DFT results

When H6Mg2Os (Fm-3m) is calculated with r²SCAN, the crystal density is 5.55 g/cc, the energy relative to competing phases is -122 meV atom⁻¹ and the cohesive energy per atom is 3.24 eV per atom. We ran r²SCAN on B2CaO4(I) and found that its crystal density is 2.71 g/cc, its energy relative to competing phases is 22 meV atom⁻¹ and its cohesive energy per atom is 6.60 eV per atom. Experimentally, CaB2O4 (Pbcn) has a density of 2.715 g/cm³ (single crystal, X-ray density, X-ray diffraction). When BeLaSi3Th (Fmmm) is calculated with r2SCAN+rVV10, the crystal density is 6.41 g/cc, the energy relative to competing phases is 8 meV atom⁻¹, the cohesive energy per atom is 5.52 eV per atom and the D(EF) is 0.50 per eV per atom. We ran r²SCAN on AlCoSc (R-3m) and found that its crystal density is 4.61 g/cc, its energy relative to competing phases is 73 meV atom⁻¹, its cohesive energy per atom is 4.52 eV per atom and its D(EF) is 0.61 per eV per atom. When BeO5V4 (Cm) is calculated with r²SCAN, the crystal density is 5.13 g/cc and the cohesive energy per atom is 5.90 eV per atom. When CdCuRbS2 (I-4m2) is calculated with r²SCAN, the crystal density is 4.63 g/cc, the energy relative to competing phases is 68 meV atom⁻¹ and the cohesive energy per atom is 3.12 eV per atom. When AuGeLa (P63mc) is calculated with r²SCAN, the crystal density is 9.46 g/cc, the cohesive energy per atom is 4.72 eV per atom and the D(EF) is 0.19 per eV per atom. When GaLiSr (P-6m2) is calculated with PBE, the crystal density is 3.31 g/cc, the energy relative to competing phases is 69 meV atom⁻¹, the cohesive energy per atom is 2.17 eV per atom and the D(EF) is 0.90 per eV per atom. When Br3CrCs (C2/c) is calculated with r2SCAN+U+rVV10, the crystal density is 4.47 g/cc and the energy relative to competing phases is -35 meV atom⁻¹. When CuNbOs2Ti4 (P4/mmm) is calculated with LDA, the crystal density is 10.44 g/cc and the D(EF) is 0.86 per eV per atom. We ran r2SCAN+D4 on Br2CdS3Sb2 (P21/m) and found that its crystal density is 4.74 g/cc and its energy relative to competing phases is 24 meV atom⁻¹. We ran PBE on F2Pb (P-62c) and found that its crystal density is 8.03 g/cc, its energy relative to competing phases is 34 meV atom⁻¹ and its cohesive energy per atom is 4.09 eV per atom. Measurements on F2Pb (phase not stated) find a density of 8.37 g/cm³ (given as specific gravity) and a cohesive energy of 3.51 eV per atom (heats of formation). When Lu3AgSiSe7 (P63) is calculated with r2SCAN+rVV10, the crystal density is 7.51 g/cc, the energy relative to competing phases is 63 meV atom⁻¹ and the cohesive energy per atom is 4.78 eV per atom. We ran r²SCAN on AsLu2O8Ta (I-4) and found that its crystal density is 8.72 g/cc and its cohesive energy per atom is 6.52 eV per atom. When Cs3Ag3Bi2 (I-43m) is calculated with r2SCAN+rVV10, the crystal density is 6.25 g/cc, the energy relative to competing phases is 166 meV atom⁻¹ and the cohesive energy per atom is 2.30 eV per atom. We ran r²SCAN on FePdF5 (P21/c) and found that its crystal density is 4.78 g/cc, its energy relative to competing phases is 34 meV atom⁻¹ and its cohesive energy per atom is 3.95 eV per atom. When AsKP2Zn4 (R3m) is calculated with r²SCAN, the crystal density is 4.43 g/cc, the energy relative to competing phases is 15 meV atom⁻¹ and the cohesive energy per atom is 2.44 eV per atom. We ran r²SCAN on KNiO2 (C2/c) and found that its crystal density is 3.03 g/cc and its cohesive energy per atom is 4.12 eV per atom. We ran r²SCAN on Ga4O14P2Pb3 (P321) and found that its crystal density is 6.45 g/cc, its energy relative to competing phases is 42 meV atom⁻¹ and its cohesive energy per atom is 4.92 eV per atom. We ran r²SCAN on LuPaRh2 (P21/m) and found that its crystal density is 12.29 g/cc, its energy relative to competing phases is -20 meV atom⁻¹, its cohesive energy per atom is 6.32 eV per atom and its D(EF) is 0.66 per eV per atom. We ran r2SCAN+rVV10 on CdPbS2 (R-3m) and found that its crystal density is 6.94 g/cc, its energy relative to competing phases is 34 meV atom⁻¹ and its cohesive energy per atom is 3.34 eV per atom. We ran r²SCAN on B2Fe2Y (I4/mmm) and found that its crystal density is 6.19 g/cc, its energy relative to competing phases is 39 meV atom⁻¹, its cohesive energy per atom is 5.51 eV per atom and its D(EF) is 0.33 per eV per atom. We ran r²SCAN on double perovskite Ca2FeMoO6 and found that its crystal density is 4.76 g/cc, its energy relative to competing phases is 11 meV atom⁻¹, its cohesive energy per atom is 5.73 eV per atom and its D(EF) is 0.21 per eV per atom. When Al3BN4 (I-42m) is calculated with r²SCAN, the crystal density is 3.34 g/cc, the energy relative to competing phases is 212 meV atom⁻¹ and the cohesive energy per atom is 5.87 eV per atom.